First-principles data

[r2SCAN+rVV10 shifted to the HSE06 gap] Br4 In1 Li1 Na2 [Cmcm, No. 63]: n(0) = 1.89, optical permittivity ε_opt = 3.56, index of refraction n for 589 nm light = 1.95, birefringence in the long-wavelength limit = 0.024, birefringence at a wavelength of 589 nm = 0.026, reciprocal dispersive power = 19
[r2SCAN shifted to the HSE06 gap] Cu1 Ge4 O12 Y2 [P-1, No. 2]: n(0) = 1.74, optical permittivity ε_opt = 3.01, index of refraction n for 589 nm light = 1.75, birefringence in the long-wavelength limit = 0.066, birefringence at a wavelength of 589 nm = 0.070, reciprocal dispersive power = 56
[r2SCAN+rVV10 shifted to the HSE06 gap] Cs2Pu2HfSe6 [C2/m]: n(0) = 2.29, optical permittivity ε_opt = 5.23, index of refraction n for 589 nm light = 2.48, birefringence in the long-wavelength limit = 0.269, birefringence at a wavelength of 589 nm = 0.453, photon energy hν at the 1 per micron onset of direct absorption = 2.41 eV
[r2SCAN+U shifted to the HSE06 gap] Co3 Ni1 O8 [Cmc21, No. 36]: n(0) = 3.13, optical permittivity ε_opt = 9.82, index of refraction n for 589 nm light = 4.16, birefringence in the long-wavelength limit = 0.047, birefringence at a wavelength of 589 nm = 0.595, photon energy hν at the 1 per micron onset of direct absorption = 2.04 eV
[r2SCAN shifted to the HSE06 gap + SOC] LiPbPO4 [Pna21]: n(0) = 1.86, optical permittivity ε_opt = 3.45, index of refraction n for 589 nm light = 1.90, birefringence in the long-wavelength limit = 0.012, birefringence at a wavelength of 589 nm = 0.014, reciprocal dispersive power = 32
[r2SCAN+U shifted to the HSE06 gap] Mn3Cr(PO4)6 [R3]: n(0) = 2.71, optical permittivity ε_opt = 7.32, index of refraction n for 589 nm light = 1.41, birefringence in the long-wavelength limit = 0.106, birefringence at a wavelength of 589 nm = 0.087, photon energy hν at the 1 per micron onset of direct absorption = 1.05 eV
[r2SCAN+rVV10 shifted to the HSE06 gap] Cu2 K2 Te4 Zr1 [C222, No. 21]: n(0) = 2.66, optical permittivity ε_opt = 7.05, index of refraction n for 589 nm light = 3.10, birefringence in the long-wavelength limit = 0.094, birefringence at a wavelength of 589 nm = 0.114, photon energy hν at the 1 per micron onset of direct absorption = 2.27 eV
[r2SCAN+rVV10 shifted to the HSE06 gap] C9H5ClN2OS [P-1, No. 2]: n(0) = 1.84, optical permittivity ε_opt = 3.40, index of refraction n for 589 nm light = 1.90, birefringence in the long-wavelength limit = 0.428, birefringence at a wavelength of 589 nm = 0.499, reciprocal dispersive power = 20
[r2SCAN+rVV10 shifted to the HSE06 gap] Cr1 Ge2 La6 Se14 [P1, No. 1]: n(0) = 2.68, optical permittivity ε_opt = 7.19, index of refraction n for 589 nm light = 2.77, birefringence in the long-wavelength limit = 0.041, birefringence at a wavelength of 589 nm = 0.198, photon energy hν at the 1 per micron onset of direct absorption = 1.63 eV
[r2SCAN+rVV10 shifted to the HSE06 gap] Ag2 Br6 Ca1 Na2 [C2/m, No. 12]: n(0) = 1.87, optical permittivity ε_opt = 3.49, index of refraction n for 589 nm light = 1.91, birefringence in the long-wavelength limit = 0.008, birefringence at a wavelength of 589 nm = 0.009, reciprocal dispersive power = 30
[r2SCAN shifted to the HSE06 gap] Cu2 S1 Te2 Zr1 [C2/m, No. 12]: n(0) = 3.38, optical permittivity ε_opt = 11.4, index of refraction n for 589 nm light = 3.87, birefringence in the long-wavelength limit = 0.348, birefringence at a wavelength of 589 nm = 0.603, photon energy hν at the 1 per micron onset of direct absorption = 1.01 eV
[r2SCAN+rVV10 shifted to the HSE06 gap] ZnC4N2H4I2 [P21/m, No. 11]: n(0) = 1.90, optical permittivity ε_opt = 3.60, index of refraction n for 589 nm light = 1.99, birefringence in the long-wavelength limit = 0.265, birefringence at a wavelength of 589 nm = 0.347, photon energy hν at the 1 per micron onset of direct absorption = 2.71 eV
[r2SCAN+rVV10 shifted to the HSE06 gap] C6H16GaNO [P21]: n(0) = 1.58, optical permittivity ε_opt = 2.49, index of refraction n for 589 nm light = 1.59, birefringence in the long-wavelength limit = 0.039, birefringence at a wavelength of 589 nm = 0.042, reciprocal dispersive power = 60
[r2SCAN+rVV10 shifted to the HSE06 gap] Cl8 Cs1 Pu1 Rb2 [P2/m, No. 10]: n(0) = 1.66, optical permittivity ε_opt = 2.77, index of refraction n for 589 nm light = 1.72, birefringence in the long-wavelength limit = 0.151, birefringence at a wavelength of 589 nm = 0.219, photon energy hν at the 1 per micron onset of direct absorption = 2.32 eV
[r2SCAN+U shifted to the HSE06 gap] monoclinic KCrF3: n(0) = 1.54, optical permittivity ε_opt = 2.37, index of refraction n for 589 nm light = 1.57, birefringence in the long-wavelength limit = 0.092, birefringence at a wavelength of 589 nm = 0.125, reciprocal dispersive power = 20
[r2SCAN+rVV10 shifted to the HSE06 gap] C2H6AlF4N5 [Fdd2, No. 43]: n(0) = 1.56, optical permittivity ε_opt = 2.44, index of refraction n for 589 nm light = 1.58, birefringence in the long-wavelength limit = 0.184, birefringence at a wavelength of 589 nm = 0.196, reciprocal dispersive power = 45
[r2SCAN+U shifted to the HSE06 gap] B1 F6 In1 Mn1 [C2, No. 5]: n(0) = 1.52, optical permittivity ε_opt = 2.32, index of refraction n for 589 nm light = 1.55, birefringence in the long-wavelength limit = 0.043, birefringence at a wavelength of 589 nm = 0.048, reciprocal dispersive power = 23
[r2SCAN+rVV10 shifted to the HSE06 gap] K1 Na1 Te1 [Pnma, No. 62]: n(0) = 2.06, optical permittivity ε_opt = 4.26, index of refraction n for 589 nm light = 2.20, birefringence in the long-wavelength limit = 0.019, birefringence at a wavelength of 589 nm = 0.028, reciprocal dispersive power = 9.9
[r2SCAN shifted to the HSE06 gap] In6 O9 Pt1 Si2 [Fm-3m, No. 225]: n(0) = 2.40, optical permittivity ε_opt = 5.75, index of refraction n for 589 nm light = 2.58, photon energy hν at the 1 per micron onset of direct absorption = 2.76 eV, calculated blueshift of the absorption onset from the bandgap = 0.06 eV, photon energy hν at the 10 per micron onset of direct absorption = 3.24 eV
[r2SCAN shifted to the HSE06 gap] N2 O6 Zn1 [R-3, No. 148]: n(0) = 1.70, optical permittivity ε_opt = 2.89, index of refraction n for 589 nm light = 1.73, birefringence in the long-wavelength limit = 0.054, birefringence at a wavelength of 589 nm = 0.056, reciprocal dispersive power = 38
[r2SCAN+rVV10 shifted to the HSE06 gap] ordered CdTe0.5Se0.5 [P3m1, No. 156]: n(0) = 2.59, optical permittivity ε_opt = 6.71, index of refraction n for 589 nm light = 2.75, birefringence in the long-wavelength limit = 0.029, birefringence at a wavelength of 589 nm = 0.061, photon energy hν at the 1 per micron onset of direct absorption = 1.17 eV
[r2SCAN+rVV10 shifted to the HSE06 gap] C22H28I2N4Ni [P-1, No. 2]: n(0) = 1.75, optical permittivity ε_opt = 3.06, index of refraction n for 589 nm light = 1.79, birefringence in the long-wavelength limit = 0.178, birefringence at a wavelength of 589 nm = 0.191, reciprocal dispersive power = 30
[r2SCAN+U shifted to the HSE06 gap] CaV2O(PO4)2 [Pnma]: n(0) = 1.78, optical permittivity ε_opt = 3.18, index of refraction n for 589 nm light = 1.82, birefringence in the long-wavelength limit = 0.038, birefringence at a wavelength of 589 nm = 0.037, photon energy hν at the 1 per micron onset of direct absorption = 2.88 eV
[r2SCAN+rVV10 shifted to the HSE06 gap] C2H5CdN3O5S [P-1, No. 2]: n(0) = 1.60, optical permittivity ε_opt = 2.57, index of refraction n for 589 nm light = 1.62, birefringence in the long-wavelength limit = 0.149, birefringence at a wavelength of 589 nm = 0.157, reciprocal dispersive power = 58